Calculated properties

* BaCu₉Ge₄ (space group I4/mcm): r2SCAN, for the best-conducting or the mean polarisation (remark: above a zero of ε1 at 0.47 eV that is too damped to count) energy of the lowest plasmon for the best-conducting or the mean polarisation 14.85 eV